Computed values

| formula | space group | theory | remark | formation energy per atom [eV/atom] |
|---|---|---|---|---|
| CdZnLi2Rb2Se4 | C222, orthorhombic | PBEsol | - | -1.05 |
| Al3GaAsP3 | P3m1, trigonal | PBEsol | - | -0.50 |
| Rb2PbTe2 | Ibam | LDA | doubtful: it includes the strain energy of another functional's geometry | -0.70 |
| SnGa2ZnP4 | I-4, tetragonal | r2SCAN | - | -0.40 |